{"formula": "tetragonal LiGaGe2N4", "sg": "#121", "xc": "DFT-HSE06", "unit cell volume [Å³]": 173.1, "number of atoms in the cell": 16, "volume per atom [Å³]": 10.82}